r2SCAN+D4 run on Bi₄Se₃S₃ (No. 26) finished: magnetic moment = 0.00 μB per formula unit
HSE12 run on Pt-Pd-Fe compound PtPdFe₃ (No. 107) (remark: another spin order may be lower) finished: total spin moment = 9.78 μB per formula unit
r2SCAN+rVV10 run on Ga₃AlN₄ (gallium aluminum nitride) (No. 6) finished: total magnetic moment = 0.00 μB per formula unit
r2SCAN+rVV10 run on Ag2Cd5In4Se12 (I222) finished: magnetic moment per formula unit = 0.00 μB
r2SCAN+rVV10 run on Cs₂ZrO₃ (cesium zirconium oxide) (No. 64) finished: net magnetic moment = 0.00 μB/formula unit
r²SCAN run on Ti-Pd-Sn compound Ti₈PdSn₂ (No. 12) finished: total spin moment = 0.00 μB/formula unit
r2SCAN+rVV10 run on ScTiN₂ (scandium titanium nitride) (No. 166) finished: net magnetic moment = 0.00 μB per formula unit
r²SCAN run on Li-Ga compound LiGa₂ (No. 194) finished: total magnetic moment = 0.00 μB/formula unit
GGA-PBEsol run on Pt-Ni compound PtNi₂ (No. 71) finished: net magnetic moment = 1.73 μB/formula unit
GGA-PBE run on TiSe (Pm-3m) finished: net moment = 0.00 μB/formula unit
r²SCAN run on Mn-Fe-Co compound MnFeCo₆ (No. 65) (remark: another spin order may be lower) finished: total magnetic moment = 17.26 μB per formula unit
AM05 run on CaFe2PbO6 (P4/mmm) (remark: another spin order may be lower) finished: total magnetic moment per formula unit = 7.23 μB